Calculated properties

DFT-r2SCAN gives Hf2ZrGe (hafnium zirconium germanide) (Cmcm, orthorhombic) an optical reflectivity R at 450 nm of 49 %, an optical reflectivity R at 550 nm of 52 %, an optical reflectivity R at 633 nm of 57 % and an optical reflectivity R at 650 nm of 57 %.

DFT-HSE06 predicts that a statistically disordered mixed crystal of Fe0.5Rh1.5O3 (R-3c, rhombohedral) has a calculated band gap of 2.18 eV.

DFT-r2SCAN gives Mg2HfPd2 (Cmmm) a cell volume per atom of 19.6 Å³/atom.

DFT-r2SCAN gives Y6RhS5 (yttrium rhodium sulfide) (C2/m, monoclinic) a Fermi-level density of states of 0.54 per eV per atom.

DFT-HSE06 gives NaMgZnAlTe4 (Pc, monoclinic) a calculated band gap of 2.68 eV.

r²SCAN with spin–orbit coupling predicts that ordered Mg0.5Zn0.5SnAs2 (I-4, tetragonal) (remark: The undoped crystal's own electrons and holes change the coefficient by 10 μV/K or more up to 10¹⁹ per cm³ at 900 K, and the second set's often at heavier doping and lower temperature too. Those values hang on the gap, and on giving electrons and holes the same relaxation time. r2SCAN usually makes a gap too narrow. HSE06 gives these bands a gap of 0.93 eV) has an undoped electrical conductivity over relaxation time at room temperature of 1.6e-05 ×10¹⁸ per Ω m s, an undoped electrical conductivity over relaxation time at 600 K of 0.012 ×10¹⁸ per Ω m s and an undoped electrical conductivity over relaxation time at 900 K of 0.14 ×10¹⁸ per Ω m s.

DFT-r2SCAN gives TiNb3Se6 (P6322) a net magnetic moment μ of 0.10 μ_B/atom.

SG4 predicts that the (11-20) facet of NiAgCu4Al2 intermetallic (R3m, rhombohedral) (film thickness 8.3 Å) (remark: doubtful: it includes the strain energy of another functional's geometry) has a surface energy of 1.57 J m-2.